* ZrO2 (space group P42/nmc): DFT-PBE conventional cell volume (6 atoms) 69.55 Å³
* manganese arsenide Mn$_{3}$As$_{2}$ (space group C2/m): DFT-PBEsol conventional cell volume 266.0 Å³, number of atoms in the cell 20
* VW$_{2}$Te$_{4}$Se$_{2}$ (space group P3m1): r2SCAN+rVV10 conventional cell volume 222.3 Å³, number of formula units Z 1
* niobium titanium nitride Nb$_{5}$TiN$_{6}$ (space group P$\bar{3}$m1): SevenNet-l3i5 (machine-learned potential) conventional cell volume 130.0 Å³, number of atoms in the cell 12
* CaZrNi$_{10}$ intermetallic (space group Pmmm): DFT-r2SCAN conventional cell volume 155.0 Å³, number of formula units Z 1
* ZnCd$_{3}$Te$_{3}$Se (space group Cm): DFT-PBEsol conventional cell volume 491.1 Å³, number of formula units Z 2
* cadmium tantalum niobium oxide CdTaNbO$_{6}$ (space group Cm): DFT (LDA) conventional cell volume (18 atoms) 231.5 Å³
* LiAl3In2S4Se4 (space group P-4): PET-OMAD-S (machine-learned potential) conventional cell volume 332.7 Å³, number of atoms in the cell 14, volume per atom 23.76 Å³
* Y$_{5}$Fe$_{2}$ intermetallic (space group C2/c): DFT-PBEsol conventional cell volume (Z = 4) 660.8 Å³, volume per atom 23.60 Å³
* 2H-WS2 (space group P63/mmc): rev-vdW-DF2 conventional cell volume 107.9 Å³, number of formula units Z 2, volume per atom 17.98 Å³
* hafnium niobium oxide HfNbO4 (space group P-1, triclinic): SCAN conventional cell volume 134.9 Å³, number of atoms in the cell 12
* copper(I) cyanide (space group P6mm): HSE06+D3 (remark: doubtful: two programs disagree under rev-vdW-DF2) conventional cell volume 54.01 Å³, number of formula units Z 1